r2SCAN+rVV10 gives triclinic C₄H₉CaCl₂N₃O₁₁ [No. 2] a main component V_zz of the EFG tensor at Ca of 1.57 ×10²¹ V/m², an EFG asymmetry (Ca) of 0.16, a Ca quadrupolar coupling constant C_Q (absolute value) of 1.55 MHz and a highest-frequency Ca NQR line of 0.332 MHz. r2SCAN+U gives monoclinic SrFeBP₂O₈(OH)₂ [No. 15] a main component V_zz of the EFG tensor at H of 2.98 ×10²¹ V/m², an EFG asymmetry (H) of 0.14, a H quadrupolar coupling constant C_Q (absolute value) of 0.206 MHz, a highest-frequency H NQR line of 0.162 MHz, a main component V_zz of the EFG tensor at B of -0.45 ×10²¹ V/m² and an EFG asymmetry (B) of 0.96. r2SCAN+rVV10 gives Sn4PoSe3 [Pm] a main component V_zz of the EFG tensor at Po of 24.6 ×10²¹ V/m² and an EFG asymmetry (Po) of 0.73. r²SCAN predicts that BaPt4B4 [I4/m] has a main component V_zz of the EFG tensor at Ba of 14.0 ×10²¹ V/m², an EFG asymmetry (Ba) of 0.00, a Ba quadrupolar coupling constant C_Q (absolute value) of 80.0 MHz, a highest-frequency Ba NQR line of 40.0 MHz and an EFG asymmetry (B) of 0.98. r²SCAN predicts that TbOCl [P4/nmm] has a main component V_zz of the EFG tensor at O of 0.26 ×10²¹ V/m², an EFG asymmetry (O) of 0.00, an O quadrupolar coupling constant C_Q (absolute value) of 0.163 MHz and a highest-frequency O NQR line of 0.049 MHz. r²SCAN predicts that monoclinic Co₂Pd₅Pt₄ [No. 10] has a main component V_zz of the EFG tensor at Co of 0.40 ×10²¹ V/m², an EFG asymmetry (Co) of 0.25, a Co quadrupolar coupling constant C_Q (absolute value) of 4.11 MHz and a highest-frequency Co NQR line of 0.875 MHz. r²SCAN predicts that orthorhombic Nb₄W₃Rh [No. 47] has a main component V_zz of the EFG tensor at Rh of 7.31 ×10²¹ V/m² and an EFG asymmetry (Rh) of 0.49. r²SCAN predicts that triclinic CuSnF₆ [No. 2] has a main component V_zz of the EFG tensor at Cu of -26.4 ×10²¹ V/m², an EFG asymmetry (Cu) of 0.02, a Cu quadrupolar coupling constant C_Q (absolute value) of 140 MHz, a highest-frequency Cu NQR line of 70.2 MHz, a main component V_zz of the EFG tensor at Sn of -10.0 ×10²¹ V/m² and an EFG asymmetry (Sn) of 0.08. r²SCAN predicts that Y3AuC2 [P63/mmc] has a main component V_zz of the EFG tensor at C of 0.70 ×10²¹ V/m² and an EFG asymmetry (C) of 0.00. r²SCAN predicts that Hf2TaNb5 [I4/mmm] has a main component V_zz of the EFG tensor at Hf of -2.49 ×10²¹ V/m², an EFG asymmetry (Hf) of 0.00, a Hf quadrupolar coupling constant C_Q (absolute value) of 203 MHz, a highest-frequency Hf NQR line of 43.4 MHz, a main component V_zz of the EFG tensor at Ta of 7.87 ×10²¹ V/m² and an EFG asymmetry (Ta) of 0.00. r²SCAN predicts that orthorhombic LaTiAsO₂ [No. 63] has a main component V_zz of the EFG tensor at La of 12.9 ×10²¹ V/m², an EFG asymmetry (La) of 0.56, a La quadrupolar coupling constant C_Q (absolute value) of 64.3 MHz, a highest-frequency La NQR line of 13.3 MHz, a main component V_zz of the EFG tensor at Ti of -14.6 ×10²¹ V/m² and an EFG asymmetry (Ti) of 0.01. r²SCAN gives cubic (NH₄)₂NaRh(NO₂)₆ [No. 202] a main component V_zz of the EFG tensor at O of -20.6 ×10²¹ V/m², an EFG asymmetry (O) of 0.62, an O quadrupolar coupling constant C_Q (absolute value) of 12.7 MHz and a highest-frequency O NQR line of 3.59 MHz. r2SCAN+rVV10 predicts that Ag2BiGeSe4 [Pmn21] has a main component V_zz of the EFG tensor at Ge of 2.26 ×10²¹ V/m², an EFG asymmetry (Ge) of 0.07, a Ge quadrupolar coupling constant C_Q (absolute value) of 10.7 MHz and a highest-frequency Ge NQR line of 1.78 MHz. r2SCAN+rVV10 predicts that monoclinic C₇H₅BrO₂ [No. 14] has a main component V_zz of the EFG tensor at Br of 75.0 ×10²¹ V/m², an EFG asymmetry (Br) of 0.11, a Br quadrupolar coupling constant C_Q (absolute value) of 560 MHz and a highest-frequency Br NQR line of 280 MHz. r2SCAN+rVV10 predicts that monoclinic C₈H₈CuN₁₀O₄ [No. 14] has a main component V_zz of the EFG tensor at Cu of -10.4 ×10²¹ V/m², an EFG asymmetry (Cu) of 0.09, a Cu quadrupolar coupling constant C_Q (absolute value) of 55.5 MHz and a highest-frequency Cu NQR line of 27.8 MHz. r2SCAN+rVV10 predicts that orthorhombic NaPr₄N₂I₇ [No. 33] has a main component V_zz of the EFG tensor at Na of -0.49 ×10²¹ V/m², an EFG asymmetry (Na) of 0.41, a Na quadrupolar coupling constant C_Q (absolute value) of 1.24 MHz and a highest-frequency Na NQR line of 0.637 MHz. r²SCAN gives hexagonal Sc₂RuZn₃ [No. 194] a main component V_zz of the EFG tensor at Sc of 1.91 ×10²¹ V/m², an EFG asymmetry (Sc) of 0.00, a Sc quadrupolar coupling constant C_Q (absolute value) of 10.2 MHz, a highest-frequency Sc NQR line of 2.18 MHz, a main component V_zz of the EFG tensor at Ru of -5.33 ×10²¹ V/m² and an EFG asymmetry (Ru) of 0.00. r²SCAN gives orthorhombic FeNiSi [No. 62] a main component V_zz of the EFG tensor at Si of 1.78 ×10²¹ V/m² and an EFG asymmetry (Si) of 0.02. r²SCAN predicts that trigonal CoIr₂ [No. 164] has a main component V_zz of the EFG tensor at Co of -1.82 ×10²¹ V/m², an EFG asymmetry (Co) of 0.00, a Co quadrupolar coupling constant C_Q (absolute value) of 18.5 MHz and a highest-frequency Co NQR line of 3.97 MHz. r2SCAN+rVV10 gives rhombohedral La₂Zn₂I [No. 166] a main component V_zz of the EFG tensor at La of 0.16 ×10²¹ V/m², an EFG asymmetry (La) of 0.00, a La quadrupolar coupling constant C_Q (absolute value) of 0.801 MHz, a highest-frequency La NQR line of 0.172 MHz, a main component V_zz of the EFG tensor at Zn of 6.43 ×10²¹ V/m² and an EFG asymmetry (Zn) of 0.00. r²SCAN gives tetragonal MgMn₂S₄ [No. 141] a main component V_zz of the EFG tensor at Mg of 0.61 ×10²¹ V/m², an EFG asymmetry (Mg) of 0.00, a Mg quadrupolar coupling constant C_Q (absolute value) of 2.91 MHz, a highest-frequency Mg NQR line of 0.874 MHz, a main component V_zz of the EFG tensor at Mn of 1.19 ×10²¹ V/m² and an EFG asymmetry (Mn) of 0.32. r²SCAN gives Ba4AuIn2 [I4/mmm] a main component V_zz of the EFG tensor at Ba of 2.79 ×10²¹ V/m², an EFG asymmetry (Ba) of 0.34, a Ba quadrupolar coupling constant C_Q (absolute value) of 15.9 MHz, a highest-frequency Ba NQR line of 8.11 MHz, a main component V_zz of the EFG tensor at In of -15.7 ×10²¹ V/m² and an EFG asymmetry (In) of 0.00. r2SCAN+rVV10 predicts that K3AgSe4 [Immm] has a main component V_zz of the EFG tensor at Ag of 12.7 ×10²¹ V/m², an EFG asymmetry (Ag) of 0.02, a main component V_zz of the EFG tensor at Se of 54.8 ×10²¹ V/m² and an EFG asymmetry (Se) of 0.34. r²SCAN predicts that orthorhombic Rh₅PdZn₆ [No. 65] has a main component V_zz of the EFG tensor at Pd of -0.74 ×10²¹ V/m², an EFG asymmetry (Pd) of 0.60, a Pd quadrupolar coupling constant C_Q (absolute value) of 11.8 MHz and a highest-frequency Pd NQR line of 3.34 MHz. r²SCAN predicts that defect chalcopyrite cadmium thiogallate has a main component V_zz of the EFG tensor at Cd of 4.45 ×10²¹ V/m², an EFG asymmetry (Cd) of 0.00, a main component V_zz of the EFG tensor at S of -9.14 ×10²¹ V/m², an EFG asymmetry (S) of 0.66, a S quadrupolar coupling constant C_Q (absolute value) of 15.3 MHz and a highest-frequency S NQR line of 8.20 MHz. r2SCAN+U gives orthorhombic MnSbO₄ [No. 65] a main component V_zz of the EFG tensor at Mn of 4.71 ×10²¹ V/m², an EFG asymmetry (Mn) of 0.75, a Mn quadrupolar coupling constant C_Q (absolute value) of 37.6 MHz, a highest-frequency Mn NQR line of 10.4 MHz, a main component V_zz of the EFG tensor at Sb of -7.38 ×10²¹ V/m² and an EFG asymmetry (Sb) of 0.23. r2SCAN+rVV10 gives orthorhombic Sr₂SnGeTe₅ [No. 36] a main component V_zz of the EFG tensor at Sn of -5.21 ×10²¹ V/m², an EFG asymmetry (Sn) of 0.22, a main component V_zz of the EFG tensor at Ge of -3.14 ×10²¹ V/m², an EFG asymmetry (Ge) of 0.93, a Ge quadrupolar coupling constant C_Q (absolute value) of 14.9 MHz and a highest-frequency Ge NQR line of 2.29 MHz. r²SCAN predicts that Ra3Pb(SO4)4 [Pm] has a main component V_zz of the EFG tensor at Pb of -7.91 ×10²¹ V/m² and an EFG asymmetry (Pb) of 0.46. r2SCAN+U gives trigonal MnAmSbO₆ [No. 163] a main component V_zz of the EFG tensor at Mn of 0.39 ×10²¹ V/m², an EFG asymmetry (Mn) of 0.46, a Mn quadrupolar coupling constant C_Q (absolute value) of 3.15 MHz, a highest-frequency Mn NQR line of 0.909 MHz, a main component V_zz of the EFG tensor at Sb of 4.18 ×10²¹ V/m² and an EFG asymmetry (Sb) of 0.22. r2SCAN+rVV10 gives tetragonal La₂MgCoTe [No. 123] a main component V_zz of the EFG tensor at La of -14.4 ×10²¹ V/m², an EFG asymmetry (La) of 0.91, a La quadrupolar coupling constant C_Q (absolute value) of 71.9 MHz, a highest-frequency La NQR line of 14.0 MHz, a main component V_zz of the EFG tensor at Mg of -5.92 ×10²¹ V/m² and an EFG asymmetry (Mg) of 0.00. r2SCAN+rVV10 predicts that orthorhombic CuHgTeCl [No. 55] has a main component V_zz of the EFG tensor at Cu of 9.12 ×10²¹ V/m², an EFG asymmetry (Cu) of 0.35, a Cu quadrupolar coupling constant C_Q (absolute value) of 48.5 MHz, a highest-frequency Cu NQR line of 24.8 MHz, a main component V_zz of the EFG tensor at Te of -33.5 ×10²¹ V/m² and an EFG asymmetry (Te) of 0.07. r²SCAN predicts that monoclinic calcium hexaborate [No. 14] has a main component V_zz of the EFG tensor at Ca of -4.39 ×10²¹ V/m², an EFG asymmetry (Ca) of 0.76, a Ca quadrupolar coupling constant C_Q (absolute value) of 4.33 MHz and a highest-frequency Ca NQR line of 0.871 MHz.